DFT results

When Sc6IrAg5 (#65) is calculated with r2SCAN meta-GGA, the r2SCAN Ead(H2O) is -0.99 eV, the r2SCAN Ead(NH3) is -1.11 eV and the r2SCAN adsorption energy difference (H2O minus NH3) is 0.116 eV.